Simulation summary

At the SCAN level, SrB4O7 (Pmn21) shows a volume of the unit cell (Z = 2) of 199.4 Å³ and a volume per atom of 8.310 Å³.